{"formula": "Nd2PdPb intermetallic", "sg": "Amm2", "xc": "r2SCAN", "remark": "4f levels left out", "calculated VBM–CBM gap [eV]": 0.00}
{"formula": "RhSbTe", "sg": "P213", "case": "at 300 K", "xc": "r2SCAN", "cutoff frequency for 50% of the phonon heat transport in 100 nm grains [cm-1]": 85, "cutoff frequency for 90% of the phonon heat transport in 100 nm grains [cm-1]": 161}
{"formula": "C13H14N2O3S", "sg": "P-1", "xc": "r2SCAN+rVV10 shifted to the HSE06 gap", "refractive index in the long-wavelength limit": 1.83, "ε_inf": 3.36, "RI at 589 nm": 1.90, "Δn (long-wavelength limit)": 0.275, "birefringence Δn at 589 nm": 0.354, "Abbe number (νd)": 14}
{"formula": "LaInO3(001)/InGaAs2(100) [zincblende (110)] interface", "xc": "r2SCAN+rVV10", "work of interfacial separation [J/m²]": 1.39, "shortest nearest-neighbor distance across the interface [angstrom]": 1.88, "interfacial dipole [eV]": -0.968}
{"formula": "rutile HfO2", "sg": "P42/mnm", "case": "Hf vacancy, in the growth that favours it most", "xc": "r2SCAN with HSE06 band edges", "remark": "further charges may be stable", "formation energy in the +1 charge state with the Fermi level at the valence band maximum [eV]": 7.02, "formation energy in the 0 charge state with the Fermi level at the valence band maximum [eV]": 8.34, "formation energy in the -1 charge state with the Fermi level at the valence band maximum [eV]": 9.54, "formation energy in the -2 charge state with the Fermi level at the valence band maximum [eV]": 11.30, "formation energy in the -4 charge state with the Fermi level at the valence band maximum [eV]": 13.21}
{"formula": "Cs2TeCl4Br2", "sg": "I4/mmm", "xc": "PET-OMAD-S (machine-learned potential)", "volume [Å³ per atom]": 33.0}
{"formula": "rhodium orthovanadate (RhVO4)", "sg": "I41md", "xc": "r2SCAN", "calculated minimum vertical gap between the valence and conduction bands [eV]": 0.40}
{"formula": "WCrNi intermetallic", "sg": "Imma", "case": "-1% biaxial strain in the (010) plane", "xc": "PET-MAD-S 1.6 (machine-learned potential)", "strain-induced change in total energy [meV per atom]": 2.790, "mean in-plane stress σ∥ (positive = tensile) [GPa]": -3.560}
{"formula": "Li2CeNpSe4", "sg": "P2/m", "xc": "r2SCAN", "first-neighbor distance r(Li–Se) [angstrom]": 2.89, "first-neighbor distance r(Np–Se) [angstrom]": 2.94, "first-neighbor distance r(Ce–Se) [angstrom]": 2.97}
{"formula": "Pd3TeS3Se2", "sg": "Cm", "xc": "rVV10", "wavenumber of the lowest-lying optical phonon at the Brillouin zone centre (negative if imaginary) [cm-1]": 76.08}
{"formula": "AuCu3-type UGe3", "sg": "Pm-3m", "xc": "r2SCAN", "perceptual lightness L*": 84, "a* value": -1, "yellowness (b*)": 2, "CIELAB chroma C*": 2}
{"formula": "BaWO4(001) grown on AlGaAs2(001) [zincblende (100)]", "xc": "r2SCAN+rVV10 with HSE06 band edges", "Ev(BaWO4) - Ev(AlGaAs2) [eV]": -4.29, "Ec(BaWO4) - Ec(AlGaAs2) [eV]": 0.17}
{"formula": "RuPS", "sg": "P21/c", "case": "p-type transport", "xc": "HSE06 + spin-orbit coupling", "highest power factor normalised by the relaxation time at room temperature with a Seebeck coefficient of magnitude no less than 100 microvolts per K [×10¹⁰ W/(m K² s)]": 8.8}
{"formula": "RbSrCaO6I", "sg": "R3", "xc": "HSE06", "calculated VBM–CBM gap [eV]": 4.47}
{"formula": "Ti5Ru4Cu", "sg": "P4/mmm", "xc": "r2SCAN", "mean Bader basin volume V_Bader of Ti [Å^3]": 9.5, "mean Bader basin volume V_Bader of Ru [Å^3]": 19.9, "mean Bader basin volume V_Bader of Cu [Å^3]": 17.0}
{"formula": "La3Al5S12", "sg": "Ia-3d", "case": "at 300 K", "xc": "r2SCAN", "kL (no isotope scattering) [W/(m·K)]": 3.7, "constant-volume volumetric heat capacity ρc_v [MJ/(m³ K)]": 1.67, "heat-capacity-weighted relative anharmonic linewidth (% of phonon frequency)": 1.5, "percentage ratio of third-order to harmonic forces under classical thermal sampling": 18}